baddeleyite-type TiO2 by DFT (PBE) -> cell volume (Z = 4) 119.6 Å³
La6PdPt3Ge4 (C2) by HSE06 hybrid DFT -> cell volume 712.3 Å³, number of atoms in the cell 28
CaPd2Au4 (I4/mmm, tetragonal) by HSE06 hybrid DFT -> cell volume 261.7 Å³, number of atoms in the cell 14, volume per atom 18.70 Å³
ScPtPdIn (F-43m, cubic) by optB88-vdW -> cell volume (Z = 4) 284.5 Å³
MnCo3 (Pmmn, orthorhombic) by r2SCAN meta-GGA -> cell volume 93.12 Å³, number of formula units Z 2, volume per atom 11.64 Å³
Mg2GeSiN4 (Pc, monoclinic) by PET-MAD-S 1.6+D3(BJ) (machine-learned potential) -> cell volume (16 atoms) 176.8 Å³, volume per atom 11.05 Å³
ScGaN2 (R-3m, rhombohedral) by PET-OMAD-S (machine-learned potential) -> cell volume (hexagonal axes, 12 atoms) 123.3 Å³, volume per atom 10.28 Å³
TaCoGe (P4/nmm, tetragonal) by r2SCAN meta-GGA -> cell volume 83.76 Å³, number of atoms in the cell 6